r²SCAN+U+rVV10 run on CuFeI4 [No. 82] finished: total magnetization = 0.00 μB per formula unit
r2SCAN run on LiAgAl2S4 [No. 82] finished: magnetic moment = 0.00 μB/formula unit
r2SCAN run on Rh2Ni3 [No. 71] (remark: doubtful) finished: magnetic moment per formula unit = 4.24 μB
r2SCAN run on Ca4Ga5As [No. 156] (remark: the magnetic order is undecided) finished: net moment = 0.08 μB/formula unit
LDA run on MoRuIrO6 [No. 156] (remark: another spin order may be lower) finished: total spin moment = 1.79 μB per formula unit
r²SCANh run on potassium fluoroselenite [No. 9] finished: magnetic moment per formula unit = 0.00 μB
r²SCAN+U run on MgFe3Cr8O16 [P-4m2] finished: net magnetic moment = 0.00 μB/formula unit
r2SCAN run on Np2Mo3Si4 [No. 14] finished: M_tot per f.u. = 6.86 μ_B
r2SCAN run on KBa7Ir4Ta4O24 [No. 215] (remark: the magnetic order is undecided) finished: total magnetization = 0.94 μB per formula unit
LDA run on CrHfPt6 [P4/mmm] (remark: another spin order may be lower) finished: total magnetic moment = 2.75 μB/formula unit
r²SCAN+rVV10 run on PbCu2SnTe3 [No. 62] finished: net magnetic moment = 0.00 μB/formula unit
r²SCAN+rVV10 run on Li2MoO3S [No. 31] finished: magnetic moment = 0.00 μB/formula unit